Calculations on zincblende BePo (space group F-43m) with DFT-r2SCAN yield a cell volume V (8 atoms) of 204.4 Å³.
Calculations on ScBiO4 (scandium bismuth oxide) (space group C2/c) with r2SCAN+rVV10 yield a cell volume (Z = 4) of 283.7 Å³.
Calculations on Mn3Co4Sn intermetallic (space group I4/mmm) with PET-OMat-S (machine-learned potential) yield a unit cell volume of 198.1 Å³ and a number of atoms in the cell of 16.
With WC, we obtain for wurtzite CuI (space group P63mc) a unit cell volume (4 atoms) of 106.7 Å³.
Calculations on cubic InN with PBEsol+D3 yield a volume of the unit cell (8 atoms) of 125.7 Å³.
Calculations on K2Ag2F9 (potassium silver fluoride) (space group Cm) with DFT-r2SCAN yield a unit cell volume of 422.0 Å³ and a number of formula units Z of 2.
Calculations on ScOsO4 (scandium osmium oxide) (space group P2/c) with DFT-r2SCAN yield a unit-cell volume of 136.4 Å³, a number of formula units Z of 2 and a volume per atom of 11.37 Å³.
Calculations on MoO2Te (space group P-1) with r2SCAN+U yield a cell volume (4 atoms) of 61.48 Å³.